Simulation summary

crystal  symmetry  functional  result
NiPdUO6  P42nm, tetragonal  r2SCAN+U  electron density of states mass 5.1 m_e; effective density of conduction states at 300 K 2.9e+20 per cm³; distance to the next conduction band of its spin 0.00 eV; hole mass 15 m_e; hole density of states mass 17 m_e; effective density of valence states at 300 K 1.7e+21 per cm³
Cs2MgBe2S4  C2/m  DFT (r2SCAN)  electron density of states mass 0.83 m_e; effective density of conduction states at 300 K 1.9e+19 per cm³; distance to the next conduction band 0.41 eV; hole mass 1.2 m_e; hole density of states mass 4.2 m_e; effective density of valence states at 300 K 2.1e+20 per cm³
K3Pm2DyS6  C2/m  r2SCAN+rVV10  electron density of states mass 1.4 m_e; effective density of conduction states at 300 K 4.1e+19 per cm³; distance to the next conduction band 0.45 eV; hole mass 0.92 m_e; hole density of states mass 1.7 m_e; effective density of valence states at 300 K 5.5e+19 per cm³
Ni3OF5  P2/m, monoclinic  r2SCAN+U  electron density of states mass 5.5 m_e; effective density of conduction states at 300 K 3.3e+20 per cm³; distance to the next conduction band of its spin 0.01 eV; distance to the conduction bottom of the other spin 3.38 eV; hole mass 3.5 m_e; hole density of states mass 4.9 m_e
Ti2O3  C2/m  r2SCAN+U  electron density of states mass 2.6 m_e; effective density of conduction states at 300 K 1e+20 per cm³; distance to the next conduction band of its spin 0.39 eV; hole mass 15 m_e; hole density of states mass 16 m_e; effective density of valence states at 300 K 1.6e+21 per cm³
Ga2CrVO6  R3  r2SCAN+U  electron density of states mass 8.3 m_e; effective density of conduction states at 300 K 6.1e+20 per cm³; distance to the next conduction band of its spin 1.13 eV; distance to the conduction bottom of the other spin 1.08 eV; hole mass 6.9 m_e; hole density of states mass 12 m_e
Na6NiCl8  Fm-3m, cubic  r2SCAN+U  electron density of states mass 7.3 m_e; effective density of conduction states at 300 K 5e+20 per cm³; distance to the next conduction band of its spin 0.00 eV; hole mass 4.6 m_e; hole density of states mass 4.8 m_e; effective density of valence states at 300 K 2.6e+20 per cm³
Sr6BiSb2As  P21/c, monoclinic  r2SCAN+rVV10  electron density of states mass 0.18 m_e; effective density of conduction states at 300 K 2e+18 per cm³; distance to the next conduction band 0.28 eV; hole mass 2.0 m_e; hole density of states mass 2.4 m_e; effective density of valence states at 300 K 9.5e+19 per cm³